Calculated properties

BiGeTe₃ (R3̄)
functional: r2SCAN+D4
density: 6.41 g/cm³
energy above competing phases: -35 meV/atom

72.6SiO₂–27.4Y₂O₃ glass (mol%)
functional: a learned potential
density: 3.600 g/cm³
number density: 72.907 atoms/nm³
mean coordination of the cations: 5.119

Mg2CrMoN4 (P-3m1), 2 + 2 superlattice
functional: DFT-r2SCAN
density: 5.733 g/cm³
mean distance to the nearest neighbour: 2.080 Å
lattice constant a: 2.856 Å
lattice constant c: 20.71 Å
mean distance from Mo to its 6 nearest neighbours: 2.100 Å
mean distance from Cr to its 6 nearest neighbours: 2.030 Å

Ba₃ZnAl₂Si₃ (P6̄2m)
functional: r2SCAN+rVV10
density: 4.17 g/cm³
energy above competing phases: -4 meV/atom
cohesive energy: 3.85 eV/atom
states at Fermi level: 0.42 per eV per atom

double perovskite Ca2FeWO6 (P21/c)
functional: r2SCAN+U
density: 5.85 g/cm³
energy above competing phases: -13 meV/atom

SrAlSn (P6₃/mmc)
functional: DFT-r2SCAN
density: 4.48 g/cm³
energy above competing phases: 1 meV/atom
cohesive energy: 3.41 eV/atom
states at Fermi level: 0.16 per eV per atom

amorphous As44Ge26Te21Se9
functional: r2SCAN+rVV10
remark: a learned potential made the glass
density: 5.056 g/cm³
Young's modulus: 29.519 GPa
mean coordination: 2.973
mean bond length: 2.529 Å
formation energy: 0.060 eV/atom

Pd₅B₂ (C2/c)
functional: DFT-r2SCAN
density: 10.56 g/cm³
energy above competing phases: 8 meV/atom
cohesive energy: 4.95 eV/atom
states at Fermi level: 0.31 per eV per atom
observed: density = 10.684 g/cm³ (X-ray)

Cu₂ZrTe₃ (C2/m)
functional: DFT-r2SCAN
density: 6.54 g/cm³
energy above competing phases: -38 meV/atom
cohesive energy: 3.99 eV/atom

Y₃CuAg₂Mg₃ (P6̄2m)
functional: DFT-r2SCAN
density: 5.024 g/cm³
mean distance to the nearest neighbour: 2.895 Å
lattice constant a: 7.648 Å
lattice constant c: 4.038 Å
mean distance from the Mg site to its 6 nearest neighbours: 2.951 Å

Cr₄C₃ (Cmmm)
functional: DFT-r2SCAN
density: 5.97 g/cm³
energy above competing phases: 73 meV/atom
cohesive energy: 5.19 eV/atom

In₁₆As₇Se₅₅Te₂₂ glass
functional: r2SCAN+rVV10
remark: a learned potential made the glass
density: 5.20 g/cm³

91SiO₂–9GeO₂ glass (mol%)
functional: r2SCAN+rVV10
remark: a learned potential made the glass
density: 2.334 g/cm³
Young's modulus: 65.905 GPa
mean coordination of the cations: 4.000
mean bond length: 1.632 Å
formation energy: -2.858 eV/atom

BaCa₂Cu₂Ga₂ (R3̄m)
functional: DFT-r2SCAN
density: 4.283 g/cm³
mean distance to the nearest neighbour: 2.816 Å
lattice constant a: 4.378 Å
lattice constant c: 33.92 Å
mean distance from the Cu site to its 3 nearest neighbours: 2.528 Å

NiGeO3 (R3c)
functional: r2SCAN+U
density: 6.30 g/cm³
energy above competing phases: 85 meV/atom

HfCd (P4/nmm)
functional: optB86b-vdW
density: 11.51 g/cm³
energy above competing phases: -11 meV/atom
states at Fermi level: 0.62 per eV per atom

ScBe2CN (P3m1)
functional: DFT-r2SCAN
density: 3.41 g/cm³
energy above competing phases: 88 meV/atom
cohesive energy: 5.76 eV/atom

KScTe₄ (P4/nbm)
functional: DFT-PBEsol
density: 5.286 g/cm³
mean distance to the nearest neighbour: 2.993 Å
lattice constant a: 6.577 Å
lattice constant c: 8.633 Å
mean distance from the Sc site to its 8 nearest neighbours: 3.030 Å

LiScS2 (Pmmn)
functional: r2SCAN+rVV10
density: 2.70 g/cm³
energy above competing phases: 28 meV/atom
cohesive energy: 5.01 eV/atom

ZrTa₃C₄ (Cmmm)
functional: DFT-r2SCAN
density: 12.29 g/cm³
energy above competing phases: -1 meV/atom
cohesive energy: 8.26 eV/atom
states at Fermi level: 0.29 per eV per atom

Sr₄SeSBr₄ (C2/m)
functional: HSE06+D3
density: 3.824 g/cm³
mean distance to the nearest neighbour: 3.036 Å
lattice constant a: 20.05 Å
lattice constant b: 4.436 Å
lattice constant c: 7.691 Å
β of the conventional cell: 97.29 °

LiScZr₁₁O₂₃ (P1)
functional: DFT-r2SCAN
density: 5.55 g/cm³
energy above competing phases: 54 meV/atom
cohesive energy: 7.30 eV/atom

TiNF (titanium nitride fluoride) (P4/mmm)
functional: r2SCAN+rVV10
density: 4.19 g/cm³
energy above competing phases: 66 meV/atom
cohesive energy: 6.04 eV/atom
states at Fermi level: 0.02 per eV per atom

NiScGa₂S₅ (R3m)
functional: r2SCAN+rVV10
density: 3.74 g/cm³
energy above competing phases: 46 meV/atom
cohesive energy: 4.50 eV/atom
states at Fermi level: 0.24 per eV per atom

AgMg₂AlSe₄ (I4̄2m)
functional: r2SCAN+rVV10
density: 4.12 g/cm³
energy above competing phases: 10 meV/atom
cohesive energy: 3.75 eV/atom

CrSnTe2 (R-3m)
functional: r2SCAN+rVV10
density: 6.54 g/cm³
energy above competing phases: 88 meV/atom
cohesive energy: 3.33 eV/atom
states at Fermi level: 0.34 per eV per atom

Zr₆₆Mo₃₄ glass
functional: DFT-r2SCAN
remark: a learned potential made the glass
density: 7.476 g/cm³
mean coordination: 12.596
mean bond length: 3.105 Å
formation energy: 0.141 eV/atom

amorphous Sn74Si10Al9W7 oxide
functional: r2SCAN+rVV10
remark: a learned potential made the glass
density: 5.822 g/cm³
Young's modulus: 109.635 GPa
mean coordination of the cations: 5.429
mean bond length: 1.998 Å
formation energy: -1.979 eV/atom

Mn₂TaGa (P4/mmm)
functional: DFT-r2SCAN
density: 10.43 g/cm³
energy above competing phases: 98 meV/atom
cohesive energy: 4.43 eV/atom
states at Fermi level: 0.47 per eV per atom

La₃IrCu₅ (P6̄m2)
functional: DFT-r2SCAN
density: 8.19 g/cm³
energy above competing phases: 33 meV/atom
cohesive energy: 4.56 eV/atom
states at Fermi level: 0.63 per eV per atom

Al₀.₆₅Ca₀.₁₉B₀.₁₆O₁.₃₀₂N₀.₀₆₉ glass
functional: r2SCAN+rVV10
remark: a learned potential made the glass
density: 2.88 g/cm³

Ti4WC4 (I4/m)
functional: DFT-PBEsol
density: 7.16 g/cm³
energy above competing phases: 46 meV/atom
states at Fermi level: 0.41 per eV per atom